Calculated properties

We ran r2SCAN on YbZnPb (#186) and found that its Pb 6s orbital occupancy per atom is 1.4, its Pb 6s-band center vs. E<sub>F</sub> (occupied states) is -9.42 eV, its Pb 6p orbital occupancy per atom is 3.3 and its Pb 6p-band center vs. E<sub>F</sub> (occupied states) is -2.77 eV.
When CdSnSSe (P-6m2) (on the lattice of CdPbSSe) is calculated with HSE06, the lowest zone-center optical phonon frequency (negative if imaginary) is -43.45 1/cm.
We ran r²SCAN+U on Mg(VO)<sub>2</sub>(PO<sub>4</sub>)<sub>2</sub> (#12) (T = 300 K) and found that its frequency ω at which the normalized cumulative κ<sub>L</sub> reaches 50% is 83 1/cm and its frequency ω at which the normalized cumulative κ<sub>L</sub> reaches 90% is 229 1/cm.
We ran PBEsol+D3(BJ) on Na5BrI4 (I4/mmm) and found that its m<sub>h</sub>* (harmonic average over directions) is 0.833 m_e.